Computed values

Task: estimate the r2SCAN+rVV10 result for non-crystalline Si0.2B0.435N0.365:H (15 at.% H, 2.636 g/cm3) (remark: a learned potential made the glass).
Answer: harmonic lattice specific heat CV at 500 K 1.28 J/(g K) and harmonic lattice specific heat CV at 600 K 1.41 J/(g K)

Task: estimate the r2SCAN+rVV10 result for amorphous Al55Si45 oxynitride with 30% N (remark: a learned potential made the glass).
Answer: harmonic lattice specific heat CV at 100 K 0.215 J/(g K), harmonic lattice specific heat CV at 150 K 0.379 J/(g K), harmonic lattice specific heat CV at 200 K 0.524 J/(g K), harmonic lattice specific heat CV at 250 K 0.647 J/(g K), harmonic lattice specific heat CV at 300 K 0.748 J/(g K) and harmonic lattice specific heat CV at 400 K 0.894 J/(g K)